When vanadium iron tin germanide (V2Fe4SnGe) (P4/mmm) is calculated with r2SCAN, the density is 8.36 g/cm^3, the decomposition energy ΔE_d (compound minus competing phases) is 139 meV per atom, the E_coh per atom is 4.43 eV per atom and the total DOS at the Fermi energy is 0.39 per eV per atom.
When GaAgTeSe (I212121) is calculated with r²SCAN+rVV10, the density is 5.85 g/cm^3, the decomposition energy ΔE_d (compound minus competing phases) is 14 meV per atom and the E_coh per atom is 3.23 eV per atom.
When iridium aluminum silicide (Ir13Al12Si16) (Pm-3m) is calculated with r2SCAN, the density is 8.82 g/cm^3, the E_coh per atom is 5.79 eV per atom and the total DOS at the Fermi energy is 0.28 per eV per atom.
We ran r2SCAN on cadmium tin oxide (Cd4SnO5) (I4/mmm) and found that its density is 7.801 g/cm^3, its average nearest-neighbour interatomic distance is 2.349 angstrom, its lattice constant a is 3.392 angstrom, its unit cell dimension c is 23.98 angstrom and its average nearest-neighbor distance at the 6-coordinate O site is 2.399 angstrom.
When amorphous zirconium yttrium oxynitride (Y/(Zr+Y) = 0.43, N/(N+O) = 0.16) is calculated with r²SCAN+rVV10 (remark: a learned potential made the glass), the density is 5.377 g/cm^3, the E-modulus is 129.307 GPa, the average cation coordination number is 6.227, the mean bond length is 2.216 angstrom and the formation energy per atom (E_form) is -3.387 eV per atom.
When palladium telluride (Pd3Te8) (R-3) is calculated with r2SCAN, the density is 7.89 g/cm^3, the decomposition energy ΔE_d (compound minus competing phases) is 42 meV per atom, the E_coh per atom is 3.00 eV per atom and the total DOS at the Fermi energy is 0.48 per eV per atom.
We ran r2SCAN on Zr5Mn4Pt intermetallic (P4/mmm) and found that its density is 7.69 g/cm^3.
We ran r2SCAN on sodium hafnium titanium nitride (Na4Hf3Ti9N16) (Pm) and found that its density is 6.11 g/cm^3, its decomposition energy ΔE_d (compound minus competing phases) is 45 meV per atom, its E_coh per atom is 6.05 eV per atom and its total DOS at the Fermi energy is 0.24 per eV per atom.